PtGeS2Se (space group C2/m) | DD-RSH-CAM | calculated minimum direct energy gap 1.869 eV
zinc blende indium(III) phosphide (space group F4̄3m), zinc substituting for indium neighboring cadmium substituting for indium | DFT-HSE06 | total magnetization for charge state q = -2 0 Bohr magnetons